Computed values

cubic BaMgZnAl (space group F4̄3m), pressure: 1.5 GPa by DFT-PBEsol (remark: without LO-TO splitting) => highest phonon wavenumber at q = 0 (without LO–TO splitting) 207 1/cm